Compound & Space group & System & Functional & μe in the photovoltaic cell [cm²/(V s)] & Hole mobility (μh) of the cell's absorber [cm²/(V s)] \\
\hline
Bi2IInSe4 & Cmcm & light: 638, lifetime: 1, gap: HSE06, bands: semilocal & AMSET (on r2SCAN's bands) & 41.8 & 4.2 \\
silver platinum selenide AgPt2Se3 & P-3m1 & - & AMSET (on r2SCAN's bands) & 1242.7 & 53.6 \\